Calculated properties

Ba3N (P6_3/mcm) was studied in r2SCAN+rVV10, where its formation energy from the elements equals -0.48 eV/atom.

Within DFT-PBEsol, Ti2CaSrN4 (P4mm) is found to have a formation energy from the elements of -1.53 eV/atom.

Nb2Hf2CN2 (Imm2) was studied in SG4, where its formation energy from the elements equals -1.19 eV/atom.

LaCaSr2S4 (P2/m) was studied in r2SCAN+rVV10, where its formation energy from the elements equals -2.44 eV/atom.

Rb2RuCl6 (Fm-3m) was studied in r2SCAN+rVV10, where its formation energy from the elements equals -1.58 eV/atom.

Within r2SCAN+U, V3Fr3O8 (P-3m1) is found to have a formation energy from the elements of -2.36 eV/atom.

Zn3Co4V (I4/mmm) was studied in DFT-r2SCAN, where its formation energy from the elements equals -0.04 eV/atom.

Within r2SCAN+rVV10, a random alloy of Ba2.688Sr0.312GeO (Pnma) is found to have a formation energy from the elements of -1.56 eV/atom.